Calculated properties

K2ZnO2 (Ibam) by hybrid DFT (HSE06) -> theoretical smallest valence-to-conduction band separation at the same k-point 3.71 eV, theoretical Eg^SOC 3.71 eV
Sr4CeHfO8 (P2/m) by hybrid DFT (HSE06) -> theoretical smallest valence-to-conduction band separation at the same k-point 4.34 eV, theoretical Eg^SOC 4.21 eV, theoretical minimum direct band gap with spin-orbit coupling 4.29 eV